{"compound": "orthorhombic KMgPO4·H2O", "space_group": "Pmn21", "method": "r2SCAN", "magnitude of the Mg quadrupole coupling constant [MHz]": 2.06, "position of the highest-frequency peak in the magnesium NQR spectrum [MHz]": 0.578, "electric field gradient V_zz at H [×10²¹ V/m²]": 3.67, "asymmetry parameter of the electric field gradient at H": 0.07, "magnitude of the H quadrupole coupling constant [MHz]": 0.253, "position of the highest-frequency peak in the hydrogen NQR spectrum [MHz]": 0.194}
{"compound": "trigonal NbTiC", "space_group": "P3m1", "method": "r2SCAN", "magnitude of the Nb quadrupole coupling constant [MHz]": 16.7, "position of the highest-frequency peak in the niobium NQR spectrum [MHz]": 2.78, "electric field gradient V_zz at C [×10²¹ V/m²]": 0.06, "asymmetry parameter of the electric field gradient at C": 0.00}
{"compound": "trigonal PuKCsF6", "space_group": "P-31c", "method": "r²SCAN+U", "magnitude of the K quadrupole coupling constant [MHz]": 2.54, "position of the highest-frequency peak in the potassium NQR spectrum [MHz]": 1.30, "electric field gradient V_zz at F [×10²¹ V/m²]": 3.56, "asymmetry parameter of the electric field gradient at F": 0.02}
{"compound": "tetragonal Cu2BaSi2", "space_group": "I4/mmm", "method": "r2SCAN", "magnitude of the Cu quadrupole coupling constant [MHz]": 1.08, "position of the highest-frequency peak in the copper NQR spectrum [MHz]": 0.539, "electric field gradient V_zz at Si [×10²¹ V/m²]": 2.56, "asymmetry parameter of the electric field gradient at Si": 0.00}